Calculated properties

At the r2SCAN+rVV10 level, HfZnBa2Te5 (Cmc2_1) shows an electron effective mass of 0.43 electron masses.
At the PBEsol level, ZnPbSe2 (P6_3mc) shows an electron effective mass of 0.86 electron masses.
According to r2SCAN, Li4SnRuO6 (C2) has an electron effective mass of 5.20 electron masses.
According to r2SCAN, HfScAgS4 (Imma) has an electron effective mass of 0.43 electron masses.
According to r2SCAN+rVV10, HfCe3K3S8 (R-3m) has an electron effective mass of 0.84 electron masses.
According to HSE06, Zn2MgCl6 (C2/m) has an electron effective mass of 0.42 electron masses.
According to r2SCAN+U, BaYFe2O5 (P4/mmm) has an electron effective mass of 7.60 electron masses.
According to r2SCAN+rVV10, Sr2PaCl8 (C2/m) has an electron effective mass of 9.50 electron masses.
According to r2SCAN+U+rVV10, MnBaO2At (Cmcm) has an electron effective mass of 2.60 electron masses.
At the r2SCAN level, EuSrF4 (P4/mmm) shows an electron effective mass of 0.52 electron masses.
At the r2SCAN+rVV10 level, UKRb2S4 (P2/m) shows an electron effective mass of 20.00 electron masses.
At the r2SCAN+rVV10 level, Sr2BaAs4 (Fdd2) shows an electron effective mass of 0.53 electron masses.
At the r2SCAN+rVV10 level, C8H8CaO8 (P-1) shows an electron effective mass of 2.10 electron masses.
According to TM, Hf2MgO5 (Cmcm) has an electron effective mass of 0.48 electron masses.
At the r2SCAN level, wadeite-type SnRb2Si3O9 shows an electron effective mass of 0.47 electron masses.
According to r2SCAN, CoMg2NaH8 (P-3m1) has an electron effective mass of 0.72 electron masses.
According to r2SCAN, PbTeO4 (C2/c) has an electron effective mass of 1.30 electron masses.
According to r2SCAN, IrSbAs (P21/c) has an electron effective mass of 0.91 electron masses.
According to r2SCAN+rVV10, ordered In0.25Ga0.75Te (P6_3mc) has an electron effective mass of 0.28 electron masses.
At the r2SCAN+rVV10 level, C13H16Ru (P-1) shows an electron effective mass of 8.60 electron masses.
At the r2SCAN+U level, V2Ni2SrO8 (R-3) shows an electron effective mass of 5.80 electron masses.
At the r2SCAN level, MnBaAsF (P4/nmm) shows an electron effective mass of 2.80 electron masses.
According to r2SCAN, Nb4AmNaO12 (I4/mmm) has an electron effective mass of 13.00 electron masses.
At the r2SCAN+U level, Rb2TlUCl8 (P2/m) shows an electron effective mass of 32.00 electron masses.